DFT results

ordered NaSn$_{0.5}$Ge$_{0.5}$I$_{1.5}$Br$_{1.5}$ in P2$_{1}$/m | r2SCAN, of the electrons alone, at long wavelengths | double refraction 0.295 | refractive index n 2.108